First-principles data

Within r²SCAN, TaTe3 (space group P21/m) (wavelength: 633, thickness: 10) is found to have a lowest plasma energy ħω_p over all polarisations of 0.99 eV, a R(633 nm) of 42 %, a localised surface plasmon Q factor (−ε1/ε2) for 633 nm light of 0.00, a L* colour parameter of 71, a redness (a*) of 0.00 and a CIELAB b* of -2.
Within r²SCAN, cubic Li2CdSb (space group Fm-3m, #225) is found to have a lowest plasma energy ħω_p over all polarisations of 6.34 eV, a planar-surface αs of 41 %, a localised surface plasmon Q factor (−ε1/ε2) for 300 nm light of 0.42, a R(300 nm) of 51 %, a T_vis (daylight, 10 nm thick film) of 16 % and a reflectance contrast between polarisations at 300 nm of 0 points.
monoclinic YCI (space group C2/m, #12) was studied in r2SCAN+rVV10, where its lowest plasma energy ħω_p over all polarisations equals 0.58 eV, its planar-surface αs equals 61 %, its localised surface plasmon Q factor (−ε1/ε2) for 633 nm light equals 0.00, its R(633 nm) equals 33 %, its T_vis (daylight, 10 nm thick film) equals 87 % and its reflectance contrast between polarisations at 633 nm equals 62 points.
Within GGA-PBE, tetragonal ScMgIn4 (space group P4/mmm, #123) (wavelength: 300, thickness: 10) is found to have a lowest plasma energy ħω_p over all polarisations of 5.05 eV, a R(300 nm) of 76 %, a localised surface plasmon Q factor (−ε1/ε2) for 300 nm light of 1.81, a L* colour parameter of 88, a redness (a*) of 2 and a CIELAB b* of 3.
hexagonal AlI5 (space group P63/mcm, #193) was studied in r²SCAN, where its lowest plasma energy ħω_p over all polarisations equals 0.63 eV, its planar-surface αs equals 68 %, its localised surface plasmon Q factor (−ε1/ε2) for 633 nm light equals 0.00, its R(633 nm) equals 37 % and its T_vis (daylight, 10 nm thick film) equals 92 %.
Within r2SCAN+rVV10, tetragonal Ba2SbF2 (space group I4/mmm, #139) is found to have a lowest plasma energy ħω_p over all polarisations of 0.03 eV, a planar-surface αs of 53 %, a localised surface plasmon Q factor (−ε1/ε2) for 1550 nm light of 6.19, a R(1550 nm) of 68 %, a T_vis (daylight, 10 nm thick film) of 98 % and a reflectance contrast between polarisations at 1550 nm of 80 points.
hexagonal Ca2PtAuAs2 (space group P-6m2, #187) (wavelength: 633, thickness: 10) was studied in r2SCAN+rVV10, where its lowest plasma energy ħω_p over all polarisations equals 1.01 eV, its R(633 nm) equals 41 %, its localised surface plasmon Q factor (−ε1/ε2) for 633 nm light equals 0.00, its L* colour parameter equals 70, its redness (a*) equals 0.00 and its CIELAB b* equals 6.
rhombohedral Ca3La2Zn5Se4 (space group R-3m, #166) (wavelength: 633, thickness: 10) was studied in r²SCAN, where its lowest plasma energy ħω_p over all polarisations equals 0.33 eV, its R(633 nm) equals 39 %, its localised surface plasmon Q factor (−ε1/ε2) for 633 nm light equals 0.00, its L* colour parameter equals 68, its redness (a*) equals 0.00 and its CIELAB b* equals 9.
Within GGA-PBEsol, orthorhombic Mg4Al4Si3 (space group Immm, #71) (wavelength: 300, thickness: 10) is found to have a lowest plasma energy ħω_p over all polarisations of 6.66 eV, a R(300 nm) of 84 %, a localised surface plasmon Q factor (−ε1/ε2) for 300 nm light of 2.80, a L* colour parameter of 89, a redness (a*) of 0.00 and a CIELAB b* of -5.
Within r2SCAN+rVV10, orthorhombic Hg2Ta3S6 (space group Amm2, #38) is found to have a lowest plasma energy ħω_p over all polarisations of 0.92 eV, a planar-surface αs of 66 %, a localised surface plasmon Q factor (−ε1/ε2) for 633 nm light of 0.00 and a R(633 nm) of 16 %.
Within r²SCAN, SrPa2Pt3P3 (space group P-6m2) (wavelength: 633, thickness: 10) is found to have a lowest plasma energy ħω_p over all polarisations of 1.34 eV, a R(633 nm) of 48 %, a localised surface plasmon Q factor (−ε1/ε2) for 633 nm light of 0.00, a L* colour parameter of 71, a redness (a*) of 6 and a CIELAB b* of 2.
rhombohedral LiBa4O3 (space group R-3m, #166) was studied in r²SCAN, where its lowest plasma energy ħω_p over all polarisations equals 0.83 eV and its planar-surface αs equals 51 %.
monoclinic Hg4TaCl6 (space group C2/m, #12) was studied in r2SCAN+rVV10, where its lowest plasma energy ħω_p over all polarisations equals 0.46 eV, its planar-surface αs equals 46 %, its localised surface plasmon Q factor (−ε1/ε2) for 633 nm light equals 0.61, its R(633 nm) equals 57 %, its T_vis (daylight, 10 nm thick film) equals 85 % and its reflectance contrast between polarisations at 633 nm equals 56 points.
Within GGA-PBEsol, orthorhombic BaPd2Al5 (space group Immm, #71) (wavelength: 633, thickness: 10) is found to have a lowest plasma energy ħω_p over all polarisations of 3.90 eV, a middle principal plasma frequency normalised by the highest of 0.85, a R(633 nm) of 57 %, a localised surface plasmon Q factor (−ε1/ε2) for 633 nm light of 0.14, a L* colour parameter of 81 and a redness (a*) of -2.
half-Heusler MgPtSb (space group F-43m) (wavelength: 633, thickness: 10) was studied in GGA-PBEsol, where its lowest plasma energy ħω_p over all polarisations equals 6.11 eV, its middle principal plasma frequency normalised by the highest equals 1, its R(633 nm) equals 32 %, its localised surface plasmon Q factor (−ε1/ε2) for 633 nm light equals 0.19, its L* colour parameter equals 56 and its redness (a*) equals 10.
Within GGA-PBEsol, Dy3Sc2S6 (space group C2/m) (wavelength: 555, thickness: 200) is found to have a lowest plasma energy ħω_p over all polarisations of 3.93 eV, a middle principal plasma frequency normalised by the highest of 0.89, an energy width ΔE of the transparent range above the lowest plasmon resonance of 0.00 eV, a R(555 nm) of 8 %, a localised surface plasmon Q factor (−ε1/ε2) for 555 nm light of 0.00 and a L* colour parameter of 39.